Computed values

| Crystal | Symmetry | Method | Result |
|---|---|---|---|
| In₃Ir | No. 136 | BEEF-vdW | D(E) averaged from about 0.4 eV below to about 0.4 eV above EF 0.323 states/eV per atom |
| Co₄Fe₄Ga₄NbTa₃ | No. 215 | r2SCAN | D(E) averaged from about 0.4 eV below to about 0.4 eV above EF 0.493 states/eV per atom; DOS spin polarization near EF 67.36 %; maximum local spin moment 0.725 Bohr magnetons |